First-principles data

r2SCAN+rVV10 run on RbTh2PdAs3 [P-6m2] finished: magnetic moment per formula unit = 0.00 μB
DFT (PBE) run on cubic CsRbTe [F-43m, cubic] finished: magnetic moment per formula unit = 0.00 μB